| crystal | method | remark | work of separation [J/m²] |
|---|---|---|---|
| niobium nitride (100) (Fm-3m)/lithium iodide (100) (Fm-3m) stack | r2SCAN+rVV10 | this method failed a lab check: work of separation | 0.520 |